DFT results

Compound & Symmetry & Method & Remark & Dissociative adsorption barrier of gas-phase CO2 (RPBE) [eV] & E_ads(dissociated CO2, adjacent fragments, RPBE) [eV] & RPBE transition-state energy for CO2 dissociation [eV] \\
\hline
PtSe (101) & P4_2/mmc, no. 131 & RPBE & on (101), C next to Pt, O to Se & 1.928 & 1.52 & 1.93 \\